Calculated properties

Calculations on lanthanum oxyiodide (LaOI) (P4/nmm, tetragonal) with DFT-r2SCAN yield a conventional cell volume of 165.7 Å³ and a number of atoms in the cell of 6.
Calculations on LuHOSe (P21/m) with DFT-r2SCAN yield a conventional cell volume of 127.2 Å³ and a number of formula units Z of 2.